{"compound": "Ca₂YAu₃", "space_group": "#65", "method": "DFT-r2SCAN", "Vzz at the Ca nucleus [×10²¹ V/m²]": 0.46, "Ca-site field-gradient asymmetry parameter": 0.54, "magnitude of the Ca quadrupole coupling constant [MHz]": 0.456, "frequency of the uppermost Ca NQR line [MHz]": 0.095, "Vzz at the Y nucleus [×10²¹ V/m²]": -1.76, "Y-site field-gradient asymmetry parameter": 0.38}